With r2SCAN, we obtain for triclinic SrCa₅Ir₂O₁₂ in No. 1 (remark: another spin order may be lower) a total magnetic moment per formula unit of 6.0 μB. Calculations on tetragonal Sr₂FeO₃Cl in No. 129 with r²SCAN+rVV10 yield a total magnetic moment per formula unit of 0.00 μB.